r2SCAN+U+rVV10 gives NiO₂ (P6₃mc) a ΔHf of -0.7 eV per atom.
optB88-vdW gives Pd₅AgSe (P4/mmm) (remark: doubtful) a density of states within about 0.2 eV of the Fermi energy of 0.570 states/eV per atom.